Computed values

Task: estimate the r2SCAN meta-GGA result for Bi2Mg4O in I4/mmm.
Answer: conventional cell volume 284.1 Å³ and number of atoms in the cell 14

Q: What does r2SCAN+rVV10 give for PtNb2Se6 in C2/m?
A: The conventional cell volume is 400.5 Å³ and the number of atoms in the cell is 18.

Task: estimate the GFN1-xTB (tight binding) result for CaF2-type NiSi2.
Answer: conventional cell volume (Z = 4) 179.6 Å³ and volume per atom 14.97 Å³

Q: What does r2SCAN meta-GGA give for Ca13Li2Ge18N32 in C2?
A: The conventional cell volume is 1700 Å³ and the number of atoms in the cell is 130.

Task: estimate the SevenNet-0 (machine-learned potential) result for Zn2CdTe3 in Cm.
Answer: conventional cell volume (Z = 2) 379.4 Å³

Task: estimate the r2SCAN meta-GGA result for AlCoMn2 in P4mm.
Answer: conventional cell volume (Z = 1) 51.20 Å³

Task: estimate the r2SCAN meta-GGA result for Co5H in C2221.
Answer: conventional cell volume (Z = 4) 220.1 Å³ and volume per atom 9.170 Å³

Q: What does optB86b-vdW give for ZnAuY2 in P4/mmm?
A: The conventional cell volume (4 atoms) is 89.44 Å³ and the volume per atom is 22.36 Å³.

Q: What does r2SCAN meta-GGA give for SnAs2O7 in P21?
A: The conventional cell volume (20 atoms) is 296.8 Å³ and the volume per atom is 14.84 Å³.

Task: estimate the PET-OMat-S (machine-learned potential) result for Au6Hf4CdMg3 in Pm.
Answer: conventional cell volume (14 atoms) 286.2 Å³

Q: What does PBEsol+D3 give for Bi2Ag3Rb2Cs in R-3m?
A: The conventional cell volume (hexagonal axes, 24 atoms) is 793.8 Å³.

Q: What does r2SCAN meta-GGA give for Ga2ZnCo in P42/mnm?
A: The conventional cell volume (16 atoms) is 241.0 Å³.